We ran HSE06 on Pb2STe (space group P2/m) and found that its cell volume V (4 atoms) is 123.7 Å³.